bismuth(III) telluride [P-3m1, No. 164] | r²SCAN+rVV10 | percent change in lattice parameter a per 1% change in volume: 0.23 | Δc/c (%) per 1% ΔV/V: 0.54
scandium oxysulfide [P63/mmc, No. 194] | r2SCAN | percent change in lattice parameter a per 1% change in volume: 0.34 | Δc/c (%) per 1% ΔV/V: 0.33
AgMgGaTe3 [Cm, No. 8] | r²SCAN+rVV10 | percent change in lattice parameter a per 1% change in volume: 0.31 | per cent change in b-axis length for a unit-cell volume change of 1 per cent: 0.39 | Δc/c (%) per 1% ΔV/V: 0.28